Computed values

1. δ-tungsten carbide, +1.6% strain applied along the [0001] axis: DFT-r2SCAN lowest optical phonon at the zone centre (negative if imaginary) 534.5 cm⁻¹
2. Hf2TiS5Se (space group Cm): PET-OMAD-S+D3(BJ) (machine-learned potential) lowest optical phonon at the zone centre (negative if imaginary) 57.49 cm⁻¹
3. Li$_2$AgBiBr$_6$ (space group R3), biaxially strained by +3% in the (0001) plane, cell otherwise fixed: DFT-r2SCAN lowest optical phonon at the zone centre (negative if imaginary) 36.84 cm⁻¹, mean electronic relative permittivity 4.241, long-wavelength refractive index (mean over directions) 2.059, birefringence (extraordinary less ordinary index) -0.006
4. Ta$_2$GeC (space group P6$_3$/mmc): vdW-DF2 lowest optical phonon at the zone centre (negative if imaginary) 68.81 cm⁻¹
5. In$_7$P$_4$Sb$_3$ (space group R3m): DFT-r2SCAN lowest optical phonon at the zone centre (negative if imaginary) 23.44 cm⁻¹
6. V$_4$CoZn (space group P4/mmm): DFT-r2SCAN lowest optical phonon at the zone centre (negative if imaginary) 80.41 cm⁻¹
7. La$_2$NiInC (space group P4/mmm): PET-OMat-S (machine-learned potential) lowest optical phonon at the zone centre (negative if imaginary) 43.56 cm⁻¹
8. Zn$_5$S$_3$SeTe (space group R3m), biaxially strained by +1.5% in the (10$\bar{1}$0) plane: DFT-PBEsol lowest optical phonon at the zone centre (negative if imaginary) 35.32 cm⁻¹